Calculated properties

1. Ca3Ni6SiB2 in R-3m: DFT-r2SCAN dNN(Ni–B) 1.99 Å, dNN(Ni–Si) 2.54 Å, dNN(Ca–Ni) 2.93 Å
2. Ga3Pt4Ca2Si in P-4m2, no. 115: DFT-r2SCAN dNN(Pt–Ga) 2.48 Å, dNN(Pt–Si) 2.48 Å, dNN(Ca–Ga) 3.20 Å